compound, space group, functional, result
In2ZnTe4, #82, DFT-PBEsol, cell volume V 455.8 Å³; number of atoms in the cell 14
NbScO4, #115, SevenNet-0+D3(BJ) (machine-learned potential), cell volume V (6 atoms) 62.80 Å³
In6PNAs4, #25, PET-OMat-S (machine-learned potential), unit-cell volume (Z = 1) 316.8 Å³
Nb3ZrO6, #148, DFT-r2SCAN, unit cell volume (hexagonal axes) 843.6 Å³; number of atoms in the cell 60
Pb2LaTaO6, Pmm2, SevenNet-0 (machine-learned potential), volume of the unit cell (10 atoms) 180.7 Å³
CdZn4S5, P3m1, DFT-r2SCAN, volume of the conventional unit cell 413.1 Å³; number of formula units Z 2; volume per atom 20.66 Å³
BiAlSr2O6, #87, MACE-MPA-0 (machine-learned potential), volume of the unit cell (Z = 2) 262.0 Å³; volume per atom 13.10 Å³
CoLa2Ca, #62, DFT-r2SCAN, unit cell volume 496.0 Å³; number of formula units Z 4
SnGe5Si, #5, DFT-r2SCAN, cell volume V (28 atoms) 668.4 Å³; volume per atom 23.87 Å³
Au3Ho, #59, HSE06+D3, unit cell volume 147.8 Å³; number of atoms in the cell 8; volume per atom 18.48 Å³
cubic GaP, -, DFT-PBE, unit cell volume (Z = 4) 167.7 Å³
Mo2Ti4W2Ta, #12, EAM (force field), volume of the unit cell (18 atoms) 302.2 Å³
CeK2Br4Cl2, #12, r2SCAN+rVV10, volume of the unit cell 587.2 Å³; number of atoms in the cell 18
AuInAg2, #123, DFT-PBEsol, unit-cell volume 71.22 Å³; number of atoms in the cell 4; volume per atom 17.81 Å³
Pt6Si3Ge, #12, PET-OMat-S (machine-learned potential), volume of the conventional unit cell 311.3 Å³; number of formula units Z 2; volume per atom 15.57 Å³
CrBiK2Se4, #10, r2SCAN+rVV10, unit cell volume (Z = 1) 214.2 Å³
NbWS4, Pmma, rev-vdW-DF2, unit cell volume (Z = 2) 224.2 Å³
RbSrCoH6, P63mc, DFT-PBE, unit cell volume (Z = 2) 223.9 Å³; volume per atom 12.44 Å³
Mo4ZnMg3O16, #5, DFT-r2SCAN, conventional cell volume (48 atoms) 522.2 Å³; volume per atom 10.88 Å³
AlIn3Sb4, #156, DFT (LDA), unit cell volume (8 atoms) 259.1 Å³
hcp K, #194, DFT-PBEsol, conventional cell volume 141.9 Å³; number of atoms in the cell 2; volume per atom 70.95 Å³
half-Heusler CuMgSb, -, DFT-PBEsol, cell volume V (Z = 4) 234.5 Å³
ScTl2NaCl6, #225, DFT-r2SCAN, unit cell volume 1089 Å³; number of atoms in the cell 40; volume per atom 27.22 Å³
Ba2Pb6Se5S3, I4/mmm, DFT-HSE06, unit cell volume (32 atoms) 964.4 Å³
Al5N2P2As, #160, r2SCAN+SOC, unit cell volume (hexagonal axes) 497.1 Å³; number of formula units Z 3; volume per atom 16.57 Å³
Nb4Al4Sr7NaO24, #215, DFT-r2SCAN, volume of the conventional unit cell (Z = 1) 470.0 Å³
Ta2S3, #162, DFT-r2SCAN, unit cell volume 360.0 Å³; number of atoms in the cell 20; volume per atom 18.00 Å³
Ni2LuErI, #186, DFT-r2SCAN, unit cell volume (Z = 2) 223.3 Å³
GaAlIn2As3Sb, #25, DFT-PBEsol, unit cell volume 214.1 Å³; number of formula units Z 1
Zn3Ni2Co, #65, DFT-r2SCAN, cell volume (24 atoms) 282.2 Å³; volume per atom 11.76 Å³
AlGa2As3, #157, DFT-r2SCAN, unit cell volume (12 atoms) 273.6 Å³
MnTe, Cmc21, PBE0-1/3, unit cell volume 261.4 Å³; number of atoms in the cell 8